{"compound": "TaRuAgCu", "space_group": "Pmmm, No. 47", "method": "r2SCAN+rVV10", "unit cell volume (Z = 1) [Å³]": 58.77}
{"compound": "In5SnAsP2Te", "space_group": "P1, No. 1", "method": "r2SCAN", "unit-cell volume (Z = 1) [Å³]": 301.6}
{"compound": "CdP2", "space_group": "Pna21", "method": "HSE06", "unit cell volume [Å³]": 281.1, "number of atoms in the cell": 12}
{"compound": "La3Ag2NiGa2Sn", "space_group": "Imm2", "method": "r2SCAN", "unit-cell volume [Å³]": 839.1, "number of atoms in the cell": 36}
{"compound": "NbW3", "space_group": "Immm, No. 71", "method": "PBEsol", "cell volume [Å³]": 128.5, "number of formula units Z": 2}
{"compound": "B2NSb", "space_group": "R3m, No. 160", "method": "PBE", "unit cell volume (hexagonal axes, 12 atoms) [Å³]": 146.1, "volume per atom [Å³]": 12.17}
{"compound": "ZnHgS2", "space_group": "P3m1", "method": "PBEsol", "cell volume V [Å³]": 88.84, "number of formula units Z": 1}
{"compound": "Ge2CdS2Te", "space_group": "P-3m1, No. 164", "method": "PBEsol", "unit-cell volume (6 atoms) [Å³]": 128.9}